Calculated properties

Compound & Space group & Theory & Result & observed \\
\hline
MoB & P$\bar{6}$m2, hexagonal & r²SCAN & density 7.81 g/cm³; cohesive energy 5.82 eV/atom; states at Fermi level 0.85 per eV per atom & MoB (α, tetragonal, I41/amd): density = 8.77 g/cm³ \\
LaIrGe$_2$ & Cmcm, orthorhombic & r²SCAN & density 9.48 g/cm³; energy above competing phases -24 meV/atom; cohesive energy 5.60 eV/atom; states at Fermi level 0.45 per eV per atom & - \\
LaCo$_3$Ni$_2$ & P6/mmm, hexagonal & r²SCAN & density 8.39 g/cm³; cohesive energy 4.61 eV/atom; states at Fermi level 0.902 per eV per atom & - \\
TiVC$_2$ & P6$_3$/mmc, hexagonal & r²SCAN & density 5.37 g/cm³; energy above competing phases 85 meV/atom; cohesive energy 6.85 eV/atom; states at Fermi level 0.48 per eV per atom & - \\